- CoPd (space group Pm3̄m): SevenNet-0 (machine-learned potential) unit-cell volume 26.97 Å³, number of atoms in the cell 2
- Cu₂NiSb₂Zn (space group Pmm2): r²SCAN unit-cell volume 98.52 Å³, number of atoms in the cell 6, volume per atom 16.42 Å³